## tetragonal BaLa$_{2}$YRu (P4/mmm)
MACE-MPA-0 (machine-learned potential) results
cell volume V (Z = 1): 180.6 Å³

## rhombohedral PbZn$_{4}$S$_{3}$Se$_{2}$ (R3m)
vdW-DF-cx results
cell volume V (hexagonal axes): 713.1 Å³
number of atoms in the cell: 30

## rhombohedral Hg$_{5}$STe$_{4}$ (R3m)
LDA results
cell volume V (hexagonal axes): 953.2 Å³
number of formula units Z: 3

## tetragonal NaCuHgSnSe$_{4}$ (I$\bar{4}$)
optPBE-vdW results
cell volume V (16 atoms): 460.0 Å³
volume per atom: 28.75 Å³

## orthorhombic LaMgAuZn$_{2}$ (Imm2)
r2SCAN results
cell volume V (Z = 2): 213.4 Å³
volume per atom: 21.34 Å³

## hexagonal TiTaInC (P6$_{3}$mc)
r2SCAN results
cell volume V: 121.2 Å³
number of atoms in the cell: 8
volume per atom: 15.15 Å³

## BaCu2Sn2 (P4/nmm)
PBEsol results
cell volume V: 227.5 Å³
number of atoms in the cell: 10

## orthorhombic Ba2SiO4 (Pnma)
PET-MAD-S 1.6 (machine-learned potential) results
cell volume V (28 atoms): 448.6 Å³

## rhombohedral K$_{2}$InYI$_{6}$ (R3)
PBEsol results
cell volume V (hexagonal axes, Z = 3): 1346 Å³

## In2AsPSe8 (P1)
r2SCAN+D3(BJ) results
cell volume V (Z = 1): 339.0 Å³

## orthorhombic VClF$_{2}$ (Pnma)
r2SCAN results
cell volume V (16 atoms): 273.8 Å³

## triclinic Hg$_{2}$ZnCd$_{3}$S$_{2}$Se$_{4}$ (P1)
LDA results
cell volume V: 306.6 Å³
number of atoms in the cell: 12
volume per atom: 25.55 Å³

## hexagonal Nb$_{4}$GaC$_{2}$P (P$\bar{6}$m2)
HISS results
cell volume V (Z = 1): 110.2 Å³

## trigonal Rh$_{2}$NiIn$_{3}$ (P$\bar{3}$m1)
PET-OMat-S (machine-learned potential) results
cell volume V: 199.5 Å³
number of formula units Z: 2
volume per atom: 16.62 Å³

## rhombohedral InGaTe$_{2}$ (R3m)
PBE+D3 results
cell volume V (hexagonal axes): 409.6 Å³
number of formula units Z: 3

## tetragonal Zn$_{3}$SSe$_{2}$ (I$\bar{4}$m2)
PET-OMat-S (machine-learned potential) results
cell volume V (12 atoms): 269.3 Å³